crystal  symmetry  method  result
Al2SrB2Se7  R32, rhombohedral  r2SCAN meta-GGA  conventional cell volume (hexagonal axes, 36 atoms) 1127 Å³; volume per atom 31.29 Å³
SnPb2S3  P-3m1, trigonal  r2SCAN meta-GGA  unit cell volume (6 atoms) 155.8 Å³; volume per atom 25.96 Å³
Ti3Pb2Rb4O7  P-1, triclinic  r2SCAN meta-GGA  unit cell volume 1470 Å³; number of formula units Z 4
stumpflite (PtSb)  -  PET-OMat-S (machine-learned potential)  unit cell volume (Z = 2) 85.43 Å³
Al2Co  P-62m, hexagonal  r2SCAN meta-GGA  cell volume (Z = 3) 114.8 Å³
CuCoTi2  Fm-3m, cubic  r2SCAN meta-GGA  unit cell volume (Z = 4) 222.4 Å³
Ni2Sc3Ge4  C2/m, monoclinic  r2SCAN meta-GGA  conventional cell volume (18 atoms) 297.0 Å³
BeNaP  P6_3/mmc, hexagonal  PET-MAD-S 1.6 (machine-learned potential)  volume of the unit cell 102.3 Å³; number of atoms in the cell 6
Pb2TiReO6  Fm-3m  PET-OMat-S (machine-learned potential)  cell volume V (40 atoms) 513.6 Å³
PdLaSi  P-6m2, hexagonal  r2SCAN+SOC  unit-cell volume 67.58 Å³; number of atoms in the cell 3
Co2UEr2  C2/m, monoclinic  r2SCAN meta-GGA  cell volume (Z = 2) 196.2 Å³; volume per atom 19.62 Å³
MgLi2SiS4  I-42m  HSE06 hybrid DFT  cell volume V (Z = 2) 318.6 Å³
GaPd8Ni2  C2/m, monoclinic  PET-OMat-S (machine-learned potential)  cell volume (22 atoms) 318.3 Å³
CoSi  Fm-3m  DFT (PBE)  unit cell volume (Z = 4) 101.0 Å³; volume per atom 12.63 Å³
FeHfGe  P-62m, hexagonal  r2SCAN meta-GGA  cell volume V (9 atoms) 140.2 Å³
PtBrCl  Cm, monoclinic  HSE06+D3  conventional cell volume (Z = 2) 150.4 Å³; volume per atom 25.06 Å³
y-Y2Si2O7  -  r2SCAN meta-GGA  conventional cell volume (22 atoms) 282.7 Å³
NbTiHfN3  Imm2, orthorhombic  PET-MAD-S 1.6 (machine-learned potential)  unit-cell volume 128.4 Å³; number of formula units Z 2
Sr3(BO3)2  Pnnm  r2SCAN meta-GGA  unit cell volume 319.9 Å³; number of atoms in the cell 22
Mo2ZrC2  Immm, orthorhombic  PET-MAD-S 1.6 (machine-learned potential)  unit cell volume (Z = 2) 132.2 Å³; volume per atom 13.22 Å³
ZnLa2Ge3  P6/mmm, hexagonal  r2SCAN meta-GGA  volume of the conventional unit cell 278.4 Å³; number of formula units Z 2
Co4Nb3Ge2Si2  Immm, orthorhombic  HISS  cell volume 283.3 Å³; number of atoms in the cell 22
Sn16Zn15NiSb16As16  P1, triclinic  r2SCAN+rVV10  cell volume V 1774 Å³; number of atoms in the cell 64; volume per atom 27.72 Å³
SrCaGa4  P-6m2  r2SCAN meta-GGA  cell volume 136.7 Å³; number of formula units Z 1
BeNb3B5  P-62m, hexagonal  DFT (PBE)  volume of the conventional unit cell 85.68 Å³; number of atoms in the cell 9
L12 Pd3Y  Pm-3m, cubic  DFT (PBEsol)  unit cell volume (Z = 1) 66.72 Å³
TlWCs2F6  Fm-3m, cubic  DFT (PBEsol)  unit-cell volume (Z = 4) 821.7 Å³; volume per atom 20.54 Å³
K6Mg3As4S12  I-43d  HSE06 hybrid DFT  cell volume V (100 atoms) 2800 Å³
ordered Hg0.5Zn0.5Se  R3m, rhombohedral  r2SCAN+D3(BJ)-ATM  volume of the conventional unit cell (hexagonal axes, 24 atoms) 616.1 Å³
Al5S8  F-43m, cubic  SevenNet-0 (machine-learned potential)  unit-cell volume (Z = 4) 981.6 Å³
BaLa2O4  R3m  HSE06 hybrid DFT  volume of the unit cell (hexagonal axes) 3429 Å³; number of formula units Z 24
NbTiGe2Si2  C2, monoclinic  HSE06 hybrid DFT  unit cell volume (Z = 2) 179.8 Å³; volume per atom 14.99 Å³